When L10 NiFe in No. 123 (at 600 kelvin) is calculated with DFT-r2SCAN, the 50% thermal conductivity accumulation frequency is 168 1/cm and the 90% thermal conductivity accumulation frequency is 237 1/cm.
When cubic spinel trigermanium tetranitride (at 300 kelvin) is calculated with DFT-r2SCAN, the 50% thermal conductivity accumulation frequency is 80 1/cm and the 90% thermal conductivity accumulation frequency is 214 1/cm.
When Ba2ErRuO6 in Fm-3m (at 300 K) is calculated with DFT-r2SCAN, the 50% thermal conductivity accumulation frequency is 82 1/cm and the 90% thermal conductivity accumulation frequency is 178 1/cm.
We ran DFT-r2SCAN on Zn2GeSiN4 in No. 121 (at 600 kelvin) and found that its 50% thermal conductivity accumulation frequency is 81 1/cm and its 90% thermal conductivity accumulation frequency is 187 1/cm.
When monoclinic ScOF in P21/c (at 300 K) is calculated with DFT-r2SCAN, the 50% thermal conductivity accumulation frequency is 125 1/cm and the 90% thermal conductivity accumulation frequency is 389 1/cm.
We ran DFT-r2SCAN on Al3O3N in R-3m (at 600 K) and found that its 50% thermal conductivity accumulation frequency is 148 1/cm and its 90% thermal conductivity accumulation frequency is 397 1/cm.
When ZnFeCrO4 in Imma (at 600 K) is calculated with r2SCAN+U, the 50% thermal conductivity accumulation frequency is 67 1/cm and the 90% thermal conductivity accumulation frequency is 205 1/cm.
When olivine-type GaYCaO4 in No. 62 (at 600 kelvin) is calculated with DFT-r2SCAN, the 50% thermal conductivity accumulation frequency is 66 1/cm and the 90% thermal conductivity accumulation frequency is 162 1/cm.
We ran DFT-r2SCAN on IrCa4O6 in No. 167 (at 600 kelvin) and found that its 50% thermal conductivity accumulation frequency is 75 1/cm and its 90% thermal conductivity accumulation frequency is 269 1/cm.
When orthorhombic inverse perovskite Ca3SiO in No. 62 (at 600 kelvin) is calculated with DFT-r2SCAN, the 50% thermal conductivity accumulation frequency is 101 1/cm and the 90% thermal conductivity accumulation frequency is 295 1/cm.
When Cu2MnSnTe4 in I-42m (at 300 K) is calculated with r2SCAN+rVV10, the 50% thermal conductivity accumulation frequency is 30 1/cm and the 90% thermal conductivity accumulation frequency is 68 1/cm.
We ran r2SCAN+rVV10 on SnBaOTe in No. 62 (at 300 kelvin) and found that its 50% thermal conductivity accumulation frequency is 34 1/cm and its 90% thermal conductivity accumulation frequency is 93 1/cm.
When AgIrCl6 in C2 (at 300 K) is calculated with r2SCAN+rVV10, the 50% thermal conductivity accumulation frequency is 30 1/cm and the 90% thermal conductivity accumulation frequency is 72 1/cm.
When ScGaAl2S6 in C2/c (at 300 K) is calculated with DFT-r2SCAN, the 50% thermal conductivity accumulation frequency is 49 1/cm and the 90% thermal conductivity accumulation frequency is 306 1/cm.
When Sn3Zn2O8 in No. 186 (at 600 kelvin) is calculated with DFT-r2SCAN, the 50% thermal conductivity accumulation frequency is 60 1/cm and the 90% thermal conductivity accumulation frequency is 181 1/cm.
We ran DFT-r2SCAN on SrSc2Si3O10 in P21/m (at 600 K) and found that its 50% thermal conductivity accumulation frequency is 72 1/cm and its 90% thermal conductivity accumulation frequency is 318 1/cm.
When AlYSr2S5 in No. 36 (at 300 kelvin) is calculated with DFT-r2SCAN, the 50% thermal conductivity accumulation frequency is 50 1/cm and the 90% thermal conductivity accumulation frequency is 160 1/cm.
When clinopyroxene MnCaSi2O6 (at 600 kelvin) is calculated with r2SCAN+U, the 50% thermal conductivity accumulation frequency is 98 1/cm and the 90% thermal conductivity accumulation frequency is 491 1/cm.
When RhGaCoO4 in No. 91 (at 600 kelvin) is calculated with r2SCAN+U, the 50% thermal conductivity accumulation frequency is 65 1/cm and the 90% thermal conductivity accumulation frequency is 124 1/cm.
When ordered Mg0.75Zn0.25S in No. 215 (at 600 kelvin) is calculated with DFT-r2SCAN, the 50% thermal conductivity accumulation frequency is 64 1/cm and the 90% thermal conductivity accumulation frequency is 160 1/cm.
When In5As3Se3 in No. 25 (at 600 kelvin) is calculated with r2SCAN+rVV10, the 50% thermal conductivity accumulation frequency is 36 1/cm and the 90% thermal conductivity accumulation frequency is 108 1/cm.